DFT results

AsCl3 (R-3), at 6 GPa
functional: evGW0@r²SCAN
calculated direct band gap: 5.380 eV

BaB<sub>4</sub>O<sub>7</sub> (barium tetraborate) (Pmn2<sub>1</sub>)
functional: r²SCAN
mean phonon frequency ⟨ω⟩ for Ba atoms: 118 cm^-1
mean phonon frequency ⟨ω⟩ for B atoms: 823 cm^-1
mean phonon frequency ⟨ω⟩ for O atoms: 590 cm^-1

GaPt<sub>2</sub>Se<sub>3</sub> (P-3m1)
functional: r²SCAN+rVV10
V<sub>zz</sub>(Ga): -1.19 ×10²¹ V/m²
Ga-site field-gradient asymmetry parameter: 0.00
magnitude of e²qQ/h at the Ga site: 4.93 MHz
highest-frequency Ga NQR line: 2.46 MHz
V<sub>zz</sub>(Se): -6.49 ×10²¹ V/m²
Se-site field-gradient asymmetry parameter: 0.42

AgCsO (I4/mmm), oxygen vacancy
functional: r²SCAN+rVV10 with HSE06 band edges
remark: further charges may be stable
number of singly occupied orbitals in the +1 charge state: 1
number of singly occupied orbitals in the 0 charge state: 0.00

Xe (xenon) (Fm-3m)
functional: HSE06+BSE
remark: doubtful: the result may owe much to the strain of another method's geometry
lowest direct exciton binding energy: 1.528 eV
excitation energy of the lowest-lying bright excitonic state: 5.854 eV
index of refraction at 589 nm (excitons included): 1.596
lab value: Xe (solid, Fm-3m): exciton binding energy = 1.02 eV (depends on the exciton model applied), refractive index = 1.49 (at 488 nm, 60 K)

Ga<sub>6</sub>Ca (P4/mmm)
functional: GGA-PBEsol
formation energy from the elements: -0.27 eV/atom

InTi<sub>2</sub>N MAX phase
functional: r²SCAN with the coupling to phonons
electronic heat capacity coefficient calculated with r2SCAN, after any correction for spin-orbit interaction: 7.30 mJ/(mol K²)

trigonal Zn6SSeTe4 (P3m1)
functional: r²SCAN
ρ: 5.382 g/cm³
nearest-neighbor distance averaged over all atoms: 2.530 Å
lattice parameter a: 4.187 Å
unit cell dimension c: 20.60 Å
avg. NN distance at the Zn site (4 neighbors): 2.570 Å

PbHf<sub>0.75</sub>Zr<sub>0.25</sub>O<sub>3</sub>/barium titanate heterojunction on a (001) BaTiO<sub>3</sub> substrate
functional: a dielectric-dependent hybrid+SOC
valence-band offset (first layer minus the second layer): 0.535 eV
calculated bandgap of the first layer: 2.893 eV
calculated bandgap of the second layer: 3.187 eV

PdNa<sub>2</sub>F<sub>4</sub> (P2<sub>1</sub>/c)
functional: r²SCAN
band-gap shift per unit pressure: -10.1 meV/GPa
calculated hydrostatic deformation potential of the gap (dE_g/dlnV): 0.42 eV
calculated dE_g^dir/d ln V: 0.44 eV
K: 41.4 GPa

PtNiRu<sub>2</sub>Si<sub>2</sub> (P4/mmm)
functional: RPA@r²SCAN
formation energy from the elements: -0.25 eV/atom

CuYS<sub>2</sub> (P2<sub>1</sub>/c)
functional: r²SCAN
closest Cu–S contact distance: 2.30 Å
closest Y–S contact distance: 2.76 Å

C<sub>13</sub>H<sub>11</sub>Br<sub>2</sub>NO (P-1)
functional: r²SCAN+rVV10
electron effective mass for density of states calculations: 6.0 m_e
effective density of states at the conduction band edge at 300 K: 3.7e+20 cm^-3
energy distance from the lowest conduction band to the next: 0.37 eV
hole eff. mass: 5.7 m_e
m*<sub>DOS</sub>,h: 5.3 m_e
N<sub>v</sub> at 300 K: 3.1e+20 cm^-3

ZnSc<sub>2</sub>N (P6<sub>3</sub>/mmc)
functional: r²SCAN
net magnetization: 0.00 μ_B/atom

epsilon-silver vanadium oxide
functional: HSE06+SOC
intrinsic charge-carrier density (n<sub>i</sub>, 900 K): 7e+15 cm^-3

Mo<sub>15</sub>Y<sub>16</sub>O<sub>48</sub>Te (P-1)
functional: r²SCAN+U
formation energy from the elements: -2.90 eV/atom

CoCrHf (Imma)
functional: r²SCAN
first-neighbor distance r(Cr–Cr): 2.37 Å
closest Cr–Co contact distance: 2.50 Å
closest Hf–Co contact distance: 2.83 Å

Ga<sub>2</sub>Au<sub>8</sub>Cu (C2/m)
functional: r²SCAN
hyperbolic spectral bandwidth Δ(ħω): 0.00 eV
average interband contribution to Im(ε) in the 800–2500 nm range: 39

Y4ZnS2 (Cmcm)
functional: r²SCAN
average interband contribution to Im(ε) in the 800–2500 nm range: 24

CoBrF<sub>2</sub> (C2/m)
functional: r²SCAN+U+rVV10
magnetisation μ<sub>0M</sub>: 0.54 T
spin polarization of the density of states at the Fermi level: 0.0 %

ordered Nb<sub>0.5</sub>Ta<sub>0.5</sub>W<sub>0.5</sub>Mo<sub>0.5</sub> (Cmm2)
functional: GGA-PBEsol
remark: without LO-TO splitting
highest-frequency Γ mode without LO–TO splitting: 235 cm^-1

4H-zinc sulfide (P6<sub>3</sub>mc), neutral sulfur vacancy, site 2b at 1/3 2/3 0.44, S-rich
functional: r²SCAN
defect formation energy (no ionic relaxation): 4.61 eV
change in net magnetisation: 0.0 Bohr magnetons

elpasolite K2NaScF6 (Fm-3m)
functional: HSE06 with independent particles, at long wavelengths
Δn(ω→0) (IPA on HSE06 bands): 0.000
HSE06 independent-particle refractive index in the long-wavelength limit: 1.41

Zr4SiTe5 (C2/m)
functional: r²SCAN+rVV10
DOS at E<sub>F</sub>: 0.42 per eV per atom